Computed values

formula; space group; functional; result
B12 Hf1 In9 O36 Pb1 Y1; P3; r²SCAN; total spin moment 0.00 μB per formula unit
Hf2 Pt1 Re1; Fm-3m; r²SCAN; magnetic moment 0.00 μB per formula unit